LiCuO2 (No. 12), temperature: 600, bands: hse06, doping: 21
functional: Boltzmann transport at a constant relaxation time (r2SCAN's bands fitted to HSE06's, with spin-orbit coupling)
Seebeck coefficient with 10²¹ holes per cm³ at 600 K from the bands alone: 212 μV/K
conductivity mass with 10²¹ holes per cm³ at 600 K: 2.60 mₑ
complexity factor with 10²¹ holes per cm³ at 600 K: 2.9
peak power factor with holes at 600 K for 10 fs: 48.9 μW/(cm K²)
peak power factor with holes at 600 K for 10 fs along the best axis: 68.5 μW/(cm K²)
ratio of the best axis's peak power factor with holes at 600 K to the worst axis's at that doping: 2.4